## tetragonal URuPtGaSi (space group P4/nmm)
r2SCAN results
total magnetic moment per formula unit: 0.00 μB

## monoclinic Mg$_{2}$ScO$_{2}$(BO$_{3}$) (space group Cm)
r2SCAN results
total magnetic moment per formula unit: 0.00 μB

## orthorhombic Nb$_{6}$VW$_{5}$ (space group Immm)
r2SCAN results
total magnetic moment per formula unit: 0.00 μB

## hexagonal YbAgGe (space group P-62m)
r2SCAN results
total magnetic moment per formula unit: 0.42 μB

## CuCdSn2O4 (space group Amm2)
PBE results
remark: doubtful; another spin order may be lower
total magnetic moment per formula unit: 0.98 μB

## cubic AcPt$_{2}$ (space group Fd-3m)
r2SCAN results
total magnetic moment per formula unit: 0.00 μB

## tetragonal Ag$_{2}$MnSnS$_{4}$ (space group I-4)
r2SCAN results
total magnetic moment per formula unit: 0.00 μB

## CeYH4 (space group P4/mmm)
r2SCAN results
remark: the magnetic order is undecided
total magnetic moment per formula unit: 1.19 μB

## scheelite SrWO$_{4}$ (space group I4$_{1}$/a)
r2SCAN results
total magnetic moment per formula unit: 0.00 μB

## KLa2CuO4 (space group P-3m1)
r2SCAN+U results
total magnetic moment per formula unit: 0.00 μB

## orthorhombic TiRu$_{2}$O$_{6}$ (space group Pnnm)
r2SCAN+U results
total magnetic moment per formula unit: 0.00 μB

## monoclinic Mn$_{3}$FeRh$_{6}$ (space group Cm)
r2SCAN results
total magnetic moment per formula unit: 8.01 μB

## monoclinic CaFeF$_{5}$ (space group C2/c)
r2SCAN+U+rVV10 results
total magnetic moment per formula unit: 0.00 μB

## Ni4Au5 (space group I4/mmm)
WC results
remark: another spin order may be lower
total magnetic moment per formula unit: 1.36 μB

## monoclinic Al$_{2}$W$_{3}$N$_{6}$ (space group Cm)
r2SCAN results
total magnetic moment per formula unit: 0.00 μB

## Mn2Fe2N (space group P4/mmm)
r2SCAN results
total magnetic moment per formula unit: 12.40 μB

## Ti2W8Se13S16 (space group P-1)
r2SCAN+rVV10 results
total magnetic moment per formula unit: 0.00 μB

## monoclinic Ca$_{2}$Bi$_{2}$O$_{5}$ (space group P2$_{1}$/m)
HSEsol results
total magnetic moment per formula unit: 0.00 μB

## PMnO3 (space group P4mm)
rev-vdW-DF2 results
remark: not the ground state
total magnetic moment per formula unit: 0.00 μB

## Gd5C2Cl9 (space group P21/c)
r2SCAN results
remark: the magnetic order is undecided
total magnetic moment per formula unit: 7.00 μB

## tetragonal NaBaV$_{2}$O$_{5}$ (space group P4/mmm)
r2SCAN results
total magnetic moment per formula unit: 0.00 μB

## CoPt2Ni (space group Pmmm)
PBEsol results
total magnetic moment per formula unit: 3.20 μB

## Mn2Co4SiGe (space group P4/mmm)
optB88-vdW results
total magnetic moment per formula unit: 9.99 μB

## rhombohedral HgRhF$_{6}$ (space group R-3)
PBEsol results
remark: other calculations of this phase find no net moment
total magnetic moment per formula unit: 1.00 μB